DFT results

tetragonal KAlSiO4 (I-4), -0.5% biaxial strain in the (001) plane
functional: optB88-vdW
electron effective mass: 0.50 m0

tetragonal ordered Sr0.8Ba0.2O (I4/m)
functional: MVS
remark: doubtful
electron effective mass: 0.52 m0

cubic Ca6SnSe2S6 (Fm-3m)
functional: PBEsol
electron effective mass: 0.34 m0

CdH12TeO9 (R3), at 3 GPa
functional: mBEEF
electron effective mass: 1.85 m0

orthorhombic RbCuMgS2 (Cmme)
functional: r2SCAN+rVV10
electron effective mass: 0.45 m0

trigonal TiGe3C4 (P3m1)
functional: r2SCAN
electron effective mass: 0.64 m0

monoclinic Rb2Ag2ThO4 (C2/m)
functional: r2SCAN
electron effective mass: 0.61 m0

Nb3SeI4Br3 (P3m1)
functional: r2SCAN+rVV10
electron effective mass: 2.50 m0

monoclinic Cs2KHSe2O8 (C2/m)
functional: r2SCAN+D3(BJ)-ATM
electron effective mass: 0.57 m0

tetragonal CuAlAt4 (I-4)
functional: r2SCAN+rVV10
electron effective mass: 0.22 m0

ilmenite-type zinc tin trioxide (R-3), -3% uniaxial strain along [0001], other dimensions held
functional: r2SCAN
electron effective mass: 0.23 m0

RhZr6Br15 (Im-3m)
functional: r2SCAN+rVV10
electron effective mass: 1.50 m0

rhombohedral Mg3Zn4Se7 (R3)
functional: r2SCAN+rVV10
electron effective mass: 0.17 m0

trigonal Na2LiRhH6 (P-3m1)
functional: r2SCAN
electron effective mass: 0.56 m0

Al2PAs (Pmn21), -2.4% uniaxial strain along [010]
functional: mBJ
electron effective mass: 0.36 m0

monoclinic CrV3O9 (C2/c)
functional: r2SCAN+U
electron effective mass: 2.20 m0

orthorhombic Ag(O2)F (C2221)
functional: r2SCAN
electron effective mass: 7.30 m0

monoclinic PtInF7 (P21/c)
functional: r2SCAN
electron effective mass: 1.10 m0

Cs2S2O7 (C2/c)
functional: r2SCAN
electron effective mass: 0.53 m0

Ba2NpRuO6 (Fm-3m)
functional: r2SCAN
electron effective mass: 2.50 m0

γ-TeO2 (P212121), +2% uniaxial strain along [001]
functional: r2SCAN
electron effective mass: 0.67 m0

orthorhombic La2US5 (Pnma)
functional: r2SCAN
electron effective mass: 1.20 m0

orthorhombic Li5SbSe4 (Immm)
functional: r2SCAN
electron effective mass: 0.40 m0

FeMoO4F (P4/nmm)
functional: r2SCAN+U
electron effective mass: 3.80 m0